Computed values

According to rVV10, C17H15NO4 (P1) (remark: doubtful: the cell isn't fully relaxed) has a cell volume of 342.0 Å³ and a number of atoms in the cell of 37.
At the LDA level, Y2GeS (R-3m) shows a unit-cell volume (hexagonal axes) of 261.7 Å³, a number of formula units Z of 3 and a volume per atom of 21.81 Å³.
According to r2SCAN, Zr₃Mo₂Co₂Si₂ (P2₁/m, No. 11) has a unit cell volume of 565.6 Å³, a number of formula units Z of 4 and a volume per atom of 15.71 Å³.
At the r2SCAN level, Hf3CN2 (P21/m) shows a unit cell volume of 141.8 Å³, a number of atoms in the cell of 12 and a volume per atom of 11.81 Å³.
At the PBEsol level, FeIr₄Ni₂Pd (Pm, No. 6) shows a unit-cell volume of 103.8 Å³ and a number of formula units Z of 1.
At the r2SCAN level, Li₃TaNb₂Co₃Al₃ (Cc, No. 9) shows a conventional cell volume (48 atoms) of 644.2 Å³.
According to PET-OMAD-S+D3(BJ) (machine-learned potential), Cs₂LiAlCl₆ (Fm3̄m, No. 225) has a cell volume V (40 atoms) of 939.3 Å³.
According to PBEsol, NiSnGe (F4̄3m, No. 216) has a volume of the unit cell of 210.7 Å³, a number of formula units Z of 4 and a volume per atom of 17.56 Å³.